DFT results

triclinic Cu3MgSi4O12 (#2)
functional: r2SCAN+U
incompressibility: 83 GPa

monoclinic Pb11InSn4Te16 (#8)
functional: HSEsol
V/N: 32 Å3/atom

orthorhombic KFeCl3 (#62)
functional: r2SCAN+U
maximum phonon wavenumber: 311 1/cm
highest zone-centre LO frequency: 310 1/cm
average phonon frequency ⟨ω⟩: 149 1/cm
first-moment Debye temperature: 286 K
width of the widest forbidden frequency range between phonon bands: 20 1/cm
energy of zero-point lattice vibrations: 27.7 meV/atom

cubic Y2AgIn (#225)
functional: r²SCAN
remark: metallic, and in good metals electrons carry most of the heat
electronic part of the thermal conductivity at 300 K derived from the electrical resistivity via the W–F law: 13 W m-1 K-1
B/G ratio: 2.06
speed of sound (longitudinal): 4.14 km/s
shear-wave speed cs: 2.25 km/s
average speed of sound: 2.51 km/s
ΘD: 254 K
minimum lattice thermal conductivity κ_min: 0.56 W m-1 K-1

hexagonal V4ZnGaC2 (#187)
functional: r²SCAN
maximum ρλ over the transport axes: 46.8 ×10⁻¹⁶ Ω m²

rhombohedral Sr3MgIr8 (#160), 193Ir Mössbauer spectrum
functional: r²SCAN
mean isomer shift δ with respect to metallic iridium: 1.18 mm/s

tetragonal ordered Cs0.5K0.5CdAs (#99)
functional: r2SCAN+rVV10
Vzz(Cs): -2.77 ×10²¹ V/m²
(Vxx − Vyy)/Vzz at the Cs site: 0.00
absolute value of the nuclear quadrupole coupling constant of cesium: 0.230 MHz
max. NQR freq. (Cs): 0.049 MHz
Vzz(K): 1.75 ×10²¹ V/m²
(Vxx − Vyy)/Vzz at the K site: 0.00

monoclinic FeNb2S6 (#12), sheet, 1 layer
functional: rVV10
cleavage energy Ecl: 0.4 J m-2

trigonal SrZn2P2 (#164)
functional: r²SCAN
largest eigenvalue of κ_lat (r2SCAN, phonon BTE, T = 300 K): 8.91 W m-1 K-1

PbZrO3 (Pbam)
functional: r²SCAN
pressure shift rate of the highest-frequency vibrational mode: 5.7 cm-1/GPa
−∂ln ν/∂ln V for the topmost phonon mode: 0.89
K0: 123 GPa
measured: bulk modulus = 102 GPa

orthorhombic CTe2 (#64), at 1.5 GPa
functional: vdW-DF-C09
V/N: 27 Å3/atom

amorphous Hf85Lu15 oxynitride with 50% N
functional: r²SCAN
remark: a learned potential made the glass
static dielectric constant ε0: 25.5

tetragonal K2AlF5 (#123), (101)-oriented surface, top layer KF, then 2 F, from the bulk band edges
functional: HSE06
surface ionisation energy: 8.3 eV

rhombohedral Sm3TbO6 (#148)
functional: r²SCAN
remark: 4f levels left out
computed Eg: 4.5 eV

monoclinic Ca3Rh2Ga4 (#12)
functional: r²SCAN
mean Ca Bader volume: 14.9 Å3
mean Rh Bader volume: 28.2 Å3
mean Ga Bader volume: 21.9 Å3

tetragonal Li2TlBr3 (#115)
functional: r2SCAN+rVV10
E_hull: 24 meV/atom
atomization energy per atom: 3.12 eV atom⁻¹
mass density: 4.77 g/cc
ΔEf with SOC: -1.419 eV atom⁻¹

trigonal SrInAlGe2 (#156)
functional: r²SCAN
V/N: 25 Å3/atom

rhombohedral ScTiN2 (#166)
functional: r2SCAN+rVV10
formation energy: -2.1 eV atom⁻¹

tetragonal Ba2TiNbO6 (#123)
functional: MACE-MPA-0 (machine-learned potential)
V/N: 14 Å3/atom

tetragonal La2AuZn4Si3 (#115)
functional: r²SCAN
ε1 at 633 nm: 5.0
ε″(633 nm): 25

monoclinic Fe2O3 (#12), (100)-oriented surface
functional: r²SCAN
surface formation energy: 0.6 J m-2
measured: Fe2O3 (R-3c): mean surface energy = 1.357 J/m²

ScCo5Al4 (P4/mmm)
functional: r²SCAN
magnetic moment: 0.0 μ_B/atom

MgSnO2 (Ama2), (100) surface, 14.5 Å film
functional: PBEsol
surface formation energy: 0.7 J m-2

tetragonal BaAu8Zn4 (#139)
functional: r²SCAN
formation energy: -0.3 eV atom⁻¹

tetragonal Fe5Ni (#123)
functional: r²SCAN
Drude plasma energy ħΩ_p: 6.61 eV
square root of the mean-square Fermi velocity: 5.45 ×10⁵ m/s
ρ0λ product: 7.88 ×10⁻¹⁶ Ω m²
lowest free-carrier plasma energy: 6.28 eV
ωp,max: 6.77 eV
product of bulk resistivity and mean free path (ρ0λ) along the optimal axis: 6.79 ×10⁻¹⁶ Ω m²

rock-salt CsBr (Fm-3m), holes
functional: r2SCAN + SOC
thermopower at 600 K for a doping level of 1e+18 cm⁻³: 830 μV/K
thermopower at 600 K for a doping level of 1e+19 cm⁻³: 632 μV/K
thermopower at 600 K for a doping level of 1e+20 cm⁻³: 433 μV/K
thermopower at 600 K for a doping level of 1e+21 cm⁻³: 237 μV/K

tetragonal MoSi2(001)/rhombohedral CuAlO2(01-12) interface
functional: r2SCAN+rVV10
remark: this method failed a lab check: work of separation
ideal work of separation: 1.27 J m-2

amorphous Fe62B19Co19
functional: r²SCAN
remark: a learned potential made the glass
ρ: 7.576 g/cc
average CN: 12.32
mean bond length: 2.469 Å
energy of formation ΔEf: 0.018 eV atom⁻¹

LiGeSe2 (P-1), Se vacancy, site 2i at 0.24 0.02 0.75, in the growth that favours it most
functional: r2SCAN with HSE06 band edges
remark: further charges may be stable
defect formation energy of the 0 charge state for EF at the valence band edge: 0.42 eV
defect formation energy of the -2 charge state for EF at the valence band edge: 4.56 eV

triclinic C14H22Cu3O16S2 (#2)
functional: r2SCAN+rVV10
Vzz(S): -1.72 ×10²¹ V/m²
(Vxx − Vyy)/Vzz at the S site: 0.80
absolute value of the nuclear quadrupole coupling constant of sulfur: 2.89 MHz
max. NQR freq. (S): 1.59 MHz

tetragonal Hf3Fe2Zn (#123)
functional: r²SCAN
occupation n_5d per Hf atom: 3.3
occupied Hf 5d band center relative to the Fermi level: -2.21 eV
occupation n_3d per Fe atom: 6.9
occupied Fe 3d band center relative to the Fermi level: -1.69 eV
occupation n_3d per Zn atom: 9.9
occupied Zn 3d band center relative to the Fermi level: -7.37 eV

single-layer PdSe2 in contact with PdTe2
functional: r2SCAN+rVV10
rigid work of separation: 0.319 J m-2
interface distance d: 3.069 Å
contact work function: 4.797 eV
VL shift on addition of the two-dimensional layer: -0.021 eV